Computed values

GGA-PBE gives alpha-bismuth(III) fluoride a cell volume V (Z = 4) of 193.8 Å³.

GGA-PBEsol predicts that Mg2ScWS5O [P1] has a cell volume V of 180.0 Å³ and a number of atoms in the cell of 10.

GGA-PBE gives ordered Sn0.75Ge0.25O2 [I-42m] a cell volume V of 270.3 Å³, a number of atoms in the cell of 24 and a volume per atom of 11.26 Å³.

SevenNet-l3i5 (machine-learned potential) gives VNb2B6 [R-3m] a cell volume V (hexagonal axes) of 242.0 Å³, a number of atoms in the cell of 27 and a volume per atom of 8.963 Å³.